First-principles data

Ta9Co2S6 [P-62m], Ni substituting for Co, 1 in 4 / MACE-MPA-0 (machine-learned potential) / energy of substitution: 0.04 eV
scandium monogermanide [C2/c, no. 15], Al replacing Ge, substituted fraction x = 1/14 / DFT-PBEsol / energy of substitution: 0.88 eV
BaTiO3 [C2221], S substituting for O (site 3 of 5), 1 in 18 / MACE-MPA-0 (machine-learned potential) (remark: doubtful) / energy of substitution: 3.44 eV
Ba3ZrRu2O9 [P63/mmc], Cl substituting for O (next to 2 Ru), 1 in 18 / rMS-RPBEl (remark: doubtful: it includes the strain energy of another functional's geometry) / energy of substitution: 1.98 eV
SrPdSb [P63/mmc], Au substituting for Pd, 1 in 12 / DFT-PBEsol / energy of substitution: 0.02 eV
full-Heusler Co2MnSi, Hf replacing Co, substituted fraction x = 1/16 / PET-OMat-S (machine-learned potential) / energy of substitution: 1.91 eV
silver gallium telluride [P-4m2, no. 115], Mg replacing Ag, substituted fraction x = 1/8 / BEEF-vdW / energy of substitution: -1.07 eV
In3Zn3Sc2 [Pmmm, no. 47], Lu replacing Sc, substituted fraction x = 1/8 / DFT (r2SCAN) / energy of substitution: 0.09 eV
cubic Laves phase Cr2Nb, Ta replacing Cr, substituted fraction x = 1/16 / PET-OMat-S (machine-learned potential) / energy of substitution: 0.37 eV
In3Ga3As2Sb4 [P3m1], Cd substituting for In (site 1 of 3), 1 in 9 / DFT-PBEsol / energy of substitution: 0.34 eV
Al3Ga2In2As7 [Cm, no. 8], Sb replacing As (site 3 of 4), substituted fraction x = 1/14 / DFT (r2SCAN) / energy of substitution: 0.83 eV
blue gold (In2Au), Y replacing In, substituted fraction x = 1/16 / DFT (r2SCAN) (remark: doubtful) / energy of substitution: -1.09 eV
ZrSc2S3 [P63/mmc, no. 194], Ti replacing Zr, substituted fraction x = 1/6 / r2SCAN+SOC (remark: doubtful: it includes the strain energy of another functional's geometry) / energy of substitution: 0.78 eV
Al2Ga4PAs5 [R3, no. 146], N replacing P, substituted fraction x = 1/4 / vdW-DF3-opt1 (remark: doubtful: it includes the strain energy of another functional's geometry) / energy of substitution: 0.90 eV
Cu2SrO3 [Cmmm, no. 65], N replacing O (3-fold site), substituted fraction x = 1/18 / r2SCAN+rVV10 / energy of substitution: 3.62 eV
Al2S3 [R-3], Ge substituting for Al (site 2 of 3), 1 in 16 / DFT (LDA) (remark: doubtful: it includes the strain energy of another functional's geometry) / energy of substitution: 2.84 eV